compound, space group, theory, bulk modulus K [GPa]
Sc2SiI2, R-3m, DFT (r2SCAN), 21
Ir3 V2 W1, P4/mmm, DFT (r2SCAN), 315
Al3 O6 V1, R3̄, DFT (r2SCAN), 250
Al1 La3 Mg1 O8 Sr1, Amm2, DFT (r2SCAN), 154
Ba1 In1 Zn1, C2/m, r²SCAN+rVV10, 30
Ga1 Si1 Sr1, P6̄m2, DFT (r2SCAN), 59
orthorhombic ZnSnN2, Pna21, DFT (r2SCAN), 151
Co5 Mn1 Ti4, P4/mmm, DFT (r2SCAN), 161
ordered Y₃MgAl₀.₅In₁.₅, I4mm, DFT (PBEsol), 58
ordered In₀.₆Al₀.₄P₀.₈Sb₀.₂, R3m, PET-MAD-S 1.6 (machine-learned potential), 64
Ga4 Nb2 Zr1, I4/mmm, DFT (r2SCAN), 144
BiSbF6, Pmn21, DFT (r2SCAN), 20
Au2 Ba1 Ge1 Se4, I222, r²SCAN+rVV10, 34
Ba4 I3 S1, R3̄m, DFT (r2SCAN), 27
TiF3, Pm-3m, SOGGA, 112
NaSrGaF6, P312, PET-MAD-S 1.6 (machine-learned potential), 60